{"formula": "intermetallic LaYRu", "sg": "I4mm", "case": "Mössbauer signal from 99Ru nuclei", "xc": "r²SCAN+rVV10", "Ru Mössbauer shift δ (w.r.t. Ru metal) [mm/s]": 0.07, "Ru quadrupole coupling constant [mm/s]": 0.43, "principal component of the electric field gradient at the ruthenium site [×10²¹ V/m²]": 5.56, "asymmetry parameter η of the Ru EFG tensor": 0.00}
{"formula": "intermetallic RuPt₄", "sg": "I4/m", "case": "Mössbauer signal from 99Ru nuclei", "xc": "r²SCAN", "Ru Mössbauer shift δ (w.r.t. Ru metal) [mm/s]": -0.39, "Ru quadrupole coupling constant [mm/s]": -0.04, "principal component of the electric field gradient at the ruthenium site [×10²¹ V/m²]": -0.48, "asymmetry parameter η of the Ru EFG tensor": 0.00}
{"formula": "α-ruthenium tetraphosphide", "sg": "P2₁/c", "case": "Mössbauer signal from 99Ru nuclei", "xc": "r²SCAN", "Ru Mössbauer shift δ (w.r.t. Ru metal) [mm/s]": -0.33, "Ru quadrupole coupling constant [mm/s]": 0.92, "principal component of the electric field gradient at the ruthenium site [×10²¹ V/m²]": 11.9, "asymmetry parameter η of the Ru EFG tensor": 0.68}
{"formula": "barium calcium ruthenium oxide Ba₂CaRuO₆", "sg": "Fm-3m", "case": "Mössbauer signal from 99Ru nuclei", "xc": "r²SCAN", "Ru Mössbauer shift δ (w.r.t. Ru metal) [mm/s]": 0.35, "Ru quadrupole coupling constant [mm/s]": 0.00}
{"formula": "titanium manganese ruthenium antimonide TiMnRuSb", "sg": "F-43m", "case": "Mössbauer signal from 99Ru nuclei", "xc": "r²SCAN", "Ru Mössbauer shift δ (w.r.t. Ru metal) [mm/s]": -0.45, "Ru quadrupole coupling constant [mm/s]": 0.00}
{"formula": "intermetallic Zr₂RuAu", "sg": "P4/mmm", "case": "Mössbauer signal from 99Ru nuclei", "xc": "r²SCAN", "Ru Mössbauer shift δ (w.r.t. Ru metal) [mm/s]": 0.03, "Ru quadrupole coupling constant [mm/s]": 0.07, "principal component of the electric field gradient at the ruthenium site [×10²¹ V/m²]": 0.92, "asymmetry parameter η of the Ru EFG tensor": 0.00}
{"formula": "strontium iron ruthenium oxide Sr₃Fe₂RuO₉", "sg": "P-3m1", "case": "Mössbauer signal from 99Ru nuclei", "xc": "r²SCAN", "Ru Mössbauer shift δ (w.r.t. Ru metal) [mm/s]": 0.08, "Ru quadrupole coupling constant [mm/s]": 0.00}
{"formula": "intermetallic MgNbRuIr", "sg": "F-43m", "case": "Mössbauer signal from 99Ru nuclei", "xc": "r²SCAN", "Ru Mössbauer shift δ (w.r.t. Ru metal) [mm/s]": -0.26, "Ru quadrupole coupling constant [mm/s]": 0.00}